{"compound": "Nb2ReMn3", "space_group": "P63/mmc", "method": "r²SCAN", "volume of the conventional unit cell [Å³]": 177.7, "number of formula units Z": 2}
{"compound": "Au", "method": "MACE-MPA-0 (machine-learned potential)", "unit-cell volume [Å³]": 72.34, "number of atoms in the cell": 4, "volume per atom [Å³]": 18.08}
{"compound": "CaPdCu2", "space_group": "R3m", "method": "GGA-PBEsol", "unit cell volume (hexagonal axes) [Å³]": 218.8, "number of atoms in the cell": 12, "volume per atom [Å³]": 18.23}
{"compound": "rocksalt MgSe", "method": "DFT-LDA", "unit-cell volume (8 atoms) [Å³]": 156.3}
{"compound": "Na2YBiTe4", "space_group": "P2/m", "method": "DFT-LDA", "unit cell volume (8 atoms) [Å³]": 243.4}
{"compound": "In4SSeTe4", "space_group": "Cm", "method": "r2SCAN+D3(BJ)", "volume of the unit cell [Å³]": 585.8, "number of formula units Z": 2}
{"compound": "In2IrO6", "space_group": "P321", "method": "r²SCAN", "cell volume V [Å³]": 330.8, "number of formula units Z": 3, "volume per atom [Å³]": 12.25}
{"compound": "V2MnCoSb2", "space_group": "R3m", "method": "PET-OMat-S (machine-learned potential)", "conventional cell volume (hexagonal axes) [Å³]": 296.9, "number of formula units Z": 3}
{"compound": "Mg2TlCd", "space_group": "F-43m", "method": "PBEsol+D3(BJ)-ATM", "unit-cell volume (16 atoms) [Å³]": 350.1}
{"compound": "Ru2Si3", "space_group": "Pbcn", "method": "r²SCAN", "conventional cell volume [Å³]": 548.8, "number of formula units Z": 8}
{"compound": "Ac2BeO4", "space_group": "P21/c", "method": "r²SCAN", "unit cell volume (28 atoms) [Å³]": 384.4}
{"compound": "AgLiMnAsTe4", "space_group": "I-4", "method": "r²SCAN", "volume of the unit cell [Å³]": 501.1, "number of atoms in the cell": 16, "volume per atom [Å³]": 31.32}